First-principles data

Sr<sub>3</sub>AlP<sub>3</sub> (Cmce), C<sub>P</sub>, on the 8f position with (x, y, z) = (0, 0.21, 0.4) | r2SCAN+rVV10 with HSE06 band edges | unpaired-electron count n<sub>unp</sub> at a net charge of +2: 1 | unpaired-electron count n<sub>unp</sub> at a net charge of +1: 0.00 | unpaired-electron count n<sub>unp</sub> at a net charge of 0: 1 | unpaired-electron count n<sub>unp</sub> at a net charge of -1: 0.00
chalcopyrite MgSiAs2 (I-42d), As on Si's site | r2SCAN with HSE06 band edges | unpaired-electron count n<sub>unp</sub> at a net charge of +1: 0.00 | unpaired-electron count n<sub>unp</sub> at a net charge of 0: 1 | unpaired-electron count n<sub>unp</sub> at a net charge of -1: 0.00
Ba<sub>2</sub>CaUO<sub>6</sub> (C2/m), V<sub>U</sub> | r2SCAN with HSE06 band edges (remark: further charges may be stable) | unpaired-electron count n<sub>unp</sub> at a net charge of +4: 0.00 | unpaired-electron count n<sub>unp</sub> at a net charge of +3: 1 | unpaired-electron count n<sub>unp</sub> at a net charge of +2: 0.00 | unpaired-electron count n<sub>unp</sub> at a net charge of 0: 0.00 | unpaired-electron count n<sub>unp</sub> at a net charge of -2: 0.00 | unpaired-electron count n<sub>unp</sub> at a net charge of -4: 0.00
YSi3N5 (P212121), Zr on Y's site | r2SCAN with HSE06 band edges | unpaired-electron count n<sub>unp</sub> at a net charge of +1: 0.00 | unpaired-electron count n<sub>unp</sub> at a net charge of 0: 1 | unpaired-electron count n<sub>unp</sub> at a net charge of -1: 2 | unpaired-electron count n<sub>unp</sub> at a net charge of -2: 1
ZnAlPSe (R3m), In on Zn's site | r2SCAN with HSE06 band edges | unpaired-electron count n<sub>unp</sub> at a net charge of +1: 0.00 | unpaired-electron count n<sub>unp</sub> at a net charge of 0: 1 | unpaired-electron count n<sub>unp</sub> at a net charge of -1: 0.00
Dy<sub>3</sub>CuGeSe<sub>7</sub> (P6<sub>3</sub>), Al<sub>Ge</sub> | r2SCAN with HSE06 band edges (remark: further charges may be stable) | unpaired-electron count n<sub>unp</sub> at a net charge of 0: 1 | unpaired-electron count n<sub>unp</sub> at a net charge of -1: 0.00
Ba2GeTe2Se2 (P21/m), Te on Se's site | r2SCAN+rVV10 with HSE06 band edges | unpaired-electron count n<sub>unp</sub> at a net charge of +1: 1 | unpaired-electron count n<sub>unp</sub> at a net charge of 0: 0.00
Sc<sub>4</sub>In<sub>2</sub>O<sub>9</sub> (P-3c1), Mg<sub>In</sub> | r2SCAN with HSE06 band edges (remark: further charges may be stable) | unpaired-electron count n<sub>unp</sub> at a net charge of 0: 1 | unpaired-electron count n<sub>unp</sub> at a net charge of -1: 0.00
WMo<sub>2</sub>Se<sub>2</sub>S<sub>4</sub> (P3m1), V<sub>S</sub>, 1b site (1/3, 2/3, 0.42) | r2SCAN+rVV10 with HSE06 band edges | unpaired-electron count n<sub>unp</sub> at a net charge of 0: 0.00 | unpaired-electron count n<sub>unp</sub> at a net charge of -1: 1
BaGeSi<sub>3</sub>O<sub>9</sub> (P-6c2), V<sub>Ba</sub> | r2SCAN with HSE06 band edges (remark: further charges may be stable) | unpaired-electron count n<sub>unp</sub> at a net charge of -1: 1 | unpaired-electron count n<sub>unp</sub> at a net charge of -2: 0.00
Ca<sub>4</sub>MgSi<sub>2</sub>N<sub>6</sub> (Fddd), V<sub>Si</sub> | r2SCAN with HSE06 band edges | unpaired-electron count n<sub>unp</sub> at a net charge of -4: 0.00
magnesium tin nitride (MgSnN<sub>2</sub>) (Pna2<sub>1</sub>), V<sub>Sn</sub> | r2SCAN with HSE06 band edges | unpaired-electron count n<sub>unp</sub> at a net charge of +3: 1 | unpaired-electron count n<sub>unp</sub> at a net charge of +2: 0.00 | unpaired-electron count n<sub>unp</sub> at a net charge of +1: 1 | unpaired-electron count n<sub>unp</sub> at a net charge of 0: 0.00
dolomite CaMg(CO3)2 (R-3), O vacancy | r2SCAN with HSE06 band edges | unpaired-electron count n<sub>unp</sub> at a net charge of +2: 0.00 | unpaired-electron count n<sub>unp</sub> at a net charge of +1: 1 | unpaired-electron count n<sub>unp</sub> at a net charge of 0: 0.00 | unpaired-electron count n<sub>unp</sub> at a net charge of -1: 1 | unpaired-electron count n<sub>unp</sub> at a net charge of -2: 0.00
AgMoO<sub>2</sub>(PO<sub>4</sub>) (P2<sub>1</sub>/c), S<sub>O</sub>, Wyckoff position 4e at (0.04, 0.16, 0.76) | r2SCAN with HSE06 band edges | unpaired-electron count n<sub>unp</sub> at a net charge of +4: 0.00 | unpaired-electron count n<sub>unp</sub> at a net charge of +3: 1 | unpaired-electron count n<sub>unp</sub> at a net charge of +2: 0.00 | unpaired-electron count n<sub>unp</sub> at a net charge of +1: 1 | unpaired-electron count n<sub>unp</sub> at a net charge of 0: 0.00
Mg<sub>2</sub>ZnS<sub>3</sub> (Cc), V<sub>Mg</sub>, crystallographic site 4a located at 0, 0.08, 0 | r2SCAN with HSE06 band edges (remark: further charges may be stable) | unpaired-electron count n<sub>unp</sub> at a net charge of +3: 1 | unpaired-electron count n<sub>unp</sub> at a net charge of +2: 0.00 | unpaired-electron count n<sub>unp</sub> at a net charge of -1: 1 | unpaired-electron count n<sub>unp</sub> at a net charge of -2: 0.00
GaPoBr (P2<sub>1</sub>/c), Br<sub>i</sub> | r2SCAN+rVV10 with HSE06 band edges | unpaired-electron count n<sub>unp</sub> at a net charge of +1: 0.00 | unpaired-electron count n<sub>unp</sub> at a net charge of 0: 1 | unpaired-electron count n<sub>unp</sub> at a net charge of -1: 0.00